First-principles data

Task: estimate the r²SCAN+rVV10 result for BaPbIn2I6 (R3).
Answer: unit-cell volume (hexagonal axes, 30 atoms) 1418 Å³ and volume per atom 47.26 Å³

Q: What does r2SCAN meta-GGA give for Ca2SeF2 (P-3m1)?
A: The unit-cell volume (Z = 1) is 92.12 Å³ and the volume per atom is 18.42 Å³.

Q: What does r²SCAN+rVV10 give for AgHgSbSe2 (P21/m)?
A: The unit-cell volume is 284.2 Å³ and the number of formula units Z is 2.

Task: estimate the r2SCAN meta-GGA result for Ag16SiGe (C2/m).
Answer: unit-cell volume 616.8 Å³ and number of formula units Z 2